First-principles data

Q: What does DFT-LDA give for CaHg in R-3m, no. 166?
A: The cell volume (hexagonal axes) is 148.0 Å³, the number of atoms in the cell is 6 and the volume per atom is 24.67 Å³.

Q: What does r²SCAN+D3(BJ)-ATM give for LaAu2InO4 in P-3m1?
A: The cell volume (8 atoms) is 136.7 Å³.

Q: What does r²SCAN+rVV10 give for LuCrSe3 in Fddd?
A: The cell volume (80 atoms) is 1882 Å³ and the volume per atom is 23.53 Å³.

Q: What does r²SCAN+U give for ZnCo(PO4)(OH) in P-1, no. 2?
A: The unit cell volume (18 atoms) is 212.2 Å³.

Q: What does DFT (PBEsol) give for Cs2KInI6 in Fm-3m?
A: The conventional cell volume is 1873 Å³ and the number of atoms in the cell is 40.

Q: What does SevenNet-0 (machine-learned potential) give for Sc2CuS4 in I4/mmm, no. 139?
A: The unit cell volume is 263.3 Å³, the number of atoms in the cell is 14 and the volume per atom is 18.81 Å³.

Task: estimate the DFT (PBEsol) result for calcite-type FeBO3 in R-3c, no. 167 (remark: not the ground state).
Answer: unit cell volume (hexagonal axes, 30 atoms) 267.5 Å³ and volume per atom 8.917 Å³

Task: estimate the PET-OMAD-S (machine-learned potential) result for AgYO2 in P6_3/mmc, no. 194.
Answer: cell volume V 129.1 Å³, number of formula units Z 2 and volume per atom 16.14 Å³

Task: estimate the DFT (r2SCAN) result for Sc2NbC2N in P-3m1, no. 164.
Answer: unit cell volume 69.90 Å³ and number of atoms in the cell 6

Task: estimate the PET-OMat-S (machine-learned potential) result for Al7P4As3 in R3m, no. 160.
Answer: conventional cell volume (hexagonal axes, Z = 3) 922.7 Å³

Task: estimate the DFT (PBEsol) result for Te2MoO9 in Cmmm, no. 65.
Answer: cell volume V 346.6 Å³, number of atoms in the cell 24 and volume per atom 14.44 Å³

Task: estimate the DFT (r2SCAN) result for Eu2Ga3Si in P6/mmm, no. 191.
Answer: volume of the conventional unit cell (12 atoms) 275.6 Å³

Q: What does DFT (r2SCAN) give for Mo2GeSi3 in Amm2, no. 38?
A: The conventional cell volume is 165.3 Å³ and the number of atoms in the cell is 12.

Task: estimate the DFT (PBEsol) result for Zr3ZnN2 in P63/mmc.
Answer: volume of the conventional unit cell (12 atoms) 173.8 Å³ and volume per atom 14.48 Å³

Q: What does DFT (r2SCAN) give for Ta6WIr5 in Cmmm, no. 65?
A: The volume of the conventional unit cell (Z = 2) is 386.7 Å³ and the volume per atom is 16.11 Å³.

Task: estimate the DFT (PBE) result for Ba2Cd in I4/mmm, no. 139.
Answer: volume of the conventional unit cell 283.3 Å³, number of formula units Z 2 and volume per atom 47.22 Å³

Q: What does DFT (PBE) give for skutterudite RhSb3?
A: The unit cell volume (Z = 8) is 824.3 Å³ and the volume per atom is 25.76 Å³.

Q: What does PET-OMat-S (machine-learned potential) give for LaCoGa5 in P4/mmm, no. 123?
A: The conventional cell volume is 132.6 Å³, the number of formula units Z is 1 and the volume per atom is 18.95 Å³.

Q: What does PET-MAD-S 1.6 (machine-learned potential) give for HfPdCuSn in F-43m, no. 216?
A: The cell volume (16 atoms) is 270.8 Å³.

Task: estimate the SevenNet-l3i5 (machine-learned potential) result for IrAg in Cmmm, no. 65.
Answer: unit cell volume 65.38 Å³ and number of formula units Z 2

Task: estimate the DFT (PBEsol) result for LiTa3O8 in Pmmn, no. 59.
Answer: unit cell volume 320.1 Å³ and number of formula units Z 2

Q: What does DFT (PBEsol) give for Rb2CaMgBi2 in P-4m2, no. 115?
A: The volume of the conventional unit cell (6 atoms) is 228.4 Å³ and the volume per atom is 38.07 Å³.

Task: estimate the DFT (r2SCAN) result for CsMgAlH6 in Imma.
Answer: conventional cell volume 456.5 Å³, number of formula units Z 4 and volume per atom 12.68 Å³

Task: estimate the PET-MAD-S 1.6 (machine-learned potential) result for PtPdSi2 in P2_1/m, no. 11.
Answer: cell volume V 119.7 Å³ and number of atoms in the cell 8

Task: estimate the DFT (r2SCAN) result for thortveitite-type Y2Si2O7.
Answer: unit-cell volume (22 atoms) 286.7 Å³

Q: What does DFT (PBEsol) give for HfNbAu in P4/nmm?
A: The unit cell volume (6 atoms) is 109.8 Å³.

Q: What does hybrid DFT (HSE06) give for MgAl2As2 in R-3m, no. 166?
A: The unit cell volume (hexagonal axes, 15 atoms) is 321.0 Å³.

Task: estimate the DFT (r2SCAN) result for PdAlF6 in P-1, no. 2.
Answer: unit cell volume (8 atoms) 91.84 Å³

Q: What does PET-MAD-S 1.6 (machine-learned potential) give for YSc4GaN6 in P4mm, no. 99?
A: The cell volume V (Z = 1) is 140.9 Å³ and the volume per atom is 11.74 Å³.

Q: What does r²SCAN+rVV10 give for Tl3Y3SnS8 in R-3m, no. 166?
A: The conventional cell volume (hexagonal axes) is 1214 Å³ and the number of formula units Z is 3.

Q: What does DFT (r2SCAN) give for Sc4IrCu3 in P4/mmm, no. 123?
A: The unit cell volume (Z = 1) is 134.8 Å³.

Q: What does DFT (r2SCAN) give for Fe2SeI4 in C2, no. 5?
A: The volume of the conventional unit cell (Z = 2) is 538.4 Å³.